Calculated properties

| formula | symmetry | system | method | remark | result |
|---|---|---|---|---|---|
| Zr2Co2In | P4/mbm | neutral Zr vacancy, Zr-rich conditions | r²SCAN | ends as Co on Zr's site beside a vacancy of Co | formation energy of the unrelaxed defect 4.11 eV; Δμ_tot 0.3 Bohr magnetons |
| C9H14O3 | P-1 | - | r2SCAN+rVV10 shifted to the HSE06 gap | - | refractive index in the long-wavelength limit 1.64; high-frequency relative permittivity 2.69; refractive index at 589 nm 1.67; Δn (long-wavelength limit) 0.250; double refraction for 589 nm light 0.285; Abbe value 36 |
| LiZrNiAl | F-43m | - | r²SCAN | - | Zr 4d electron count per atom (filled states) 3.3; normalized first moment of the occupied Zr 4d projected density of states about the VBM -1.59 eV; Ni 3d electron count per atom (filled states) 8.8; normalized first moment of the occupied Ni 3d projected density of states about the VBM -1.80 eV; Al 3p electron count per atom (filled states) 2.8; normalized first moment of the occupied Al 3p projected density of states about the VBM -1.86 eV |
| Sc4Ti2Sn3C3 | C2/c | - | r²SCAN | - | average QTAIM atomic volume of Sc 10.7 Å^3; average QTAIM atomic volume of Ti 10.4 Å^3; average QTAIM atomic volume of Sn 30.2 Å^3; average QTAIM atomic volume of C 16.5 Å^3 |
| monoclinic B4C(010)/cubic ScPdSb(110) heterojunction | - | - | r2SCAN+rVV10 with HSE06 band edges | - | VBM of B4C relative to ScPdSb -1.67 eV; CBM of B4C relative to ScPdSb 1.71 eV |
| In2AlGaTe4 | P1 | - | LDA | - | lowest zone-center optical phonon frequency (negative if imaginary) 22.12 cm^-1 |
| LiGaZrSn2Ta2O13 | C2221 | - | HSE06 | - | E_f -2.44 eV per atom |
| L12 LuAl3 | Pm-3m | holes | r2SCAN+SOC | The undoped crystal's own electrons and holes change the coefficient by 10 μV/K or more up to 10²¹ per cm³ at 300 K, up to 10²¹ at 600 K and up to 10²¹ at 900 K, and the second set's often at heavier doping and lower temperature too. Those values, of which some even have their sign reversed, hang on the overlap, and on giving electrons and holes the same relaxation time. r2SCAN can close a real gap. HSE06 gives these bands no gap | (PF/τ)_max (300 K) 0.0087 ×10¹⁰ W/(m K² s); (PF/τ)_max (600 K) 0.0071 ×10¹⁰ W/(m K² s) |
| Tm2O2(CN2) | P-3m1 | - | r2SCAN shifted to the HSE06 gap | - | refractive index in the long-wavelength limit 1.94; high-frequency relative permittivity 3.78; refractive index at 589 nm 1.98; Δn (long-wavelength limit) 0.337; double refraction for 589 nm light 0.368; Abbe value 40 |
| NbPS | Immm | - | r²SCAN | - | wavelength at the reflectance minimum 690 nm; reflectance at the dip 40 % |
| hafnium zirconate | Cmmm | holes | HSE06+SOC | - | Seebeck coefficient at 300 K and a carrier concentration of 1e+18 cm⁻³ 574 uV/K; Seebeck coefficient at 300 K and a carrier concentration of 1e+19 cm⁻³ 377 uV/K; Seebeck coefficient at 300 K and a carrier concentration of 1e+20 cm⁻³ 188 uV/K; Seebeck coefficient at 300 K and a carrier concentration of 1e+21 cm⁻³ 55 uV/K |
| Cs2TlSb | Imm2 | - | r2SCAN+rVV10 shifted to the HSE06 gap | - | refractive index in the long-wavelength limit 3.22; high-frequency relative permittivity 10.4; refractive index at 589 nm 2.58; Δn (long-wavelength limit) 1.073; double refraction for 589 nm light 0.909; direct absorption onset at α = 1 μm⁻¹ 0.89 eV |
| (Be,Mg)O_x-inserted amorphous SiO2/HfO2 (inserted cations: 50% Be, 50% Mg) | - | - | r²SCAN | a learned potential made the glass | change in threshold voltage -0.134 V; thickness increment Δt 1.30 angstrom; excess energy per cation over the crystalline oxide 0.289 eV |
| SrCuO6I | P312 | - | GGA-PBEsol | - | modulus of rigidity (Hill average) 43.85 GPa; VRH-averaged elastic modulus E 113.8 GPa; c11 188.8 GPa; c12 85.17 GPa; c13 54.81 GPa; c33 114.0 GPa |
| Co3Au2Ga8 | Cmmm | - | r²SCAN | - | average QTAIM atomic volume of Co 12.8 Å^3; average QTAIM atomic volume of Au 24.2 Å^3; average QTAIM atomic volume of Ga 14.3 Å^3 |
| Cr4In | I4/m | - | MACE-MPA-0 (machine-learned potential) | - | c44 72.95 GPa; Poisson's ratio (Voigt–Reuss–Hill average) 0.270; v_L (polycrystal) 5.382 km/s; polycrystalline shear wave velocity 3.020 km/s; elastic-constant Debye temperature T_D 418.6 K |